DFT results

r2SCAN shifted to the HSE06 gap with spin–orbit coupling gives BaBiZnF7 (space group P21/c, #14) a n(0) of 1.66, a high-frequency relative permittivity of 2.75, a RI at 589 nm of 1.68, a static electronic birefringence of 0.027, a Δn at 589 nm of 0.028 and a ν_d of 44.

r2SCAN+rVV10 predicts that Pa-3 PdAs2(110) on Pmc21 ScAlN2(010) [wurtzite (10-10)] has a smallest cross-interface atomic separation of 1.88 Å and an interface dipole of 2.73 eV.

PET-OMAD-S (machine-learned potential) gives Cd4Hg2STe5 (space group P3m1, #156) a mean atomic volume of 33 A^3/atom.

DFT (PBEsol) gives Te substituting for Se (6-fold site) in Y4Se3O2 (space group C2/m) (1 in 9) a substitutional energy of 1.5 eV.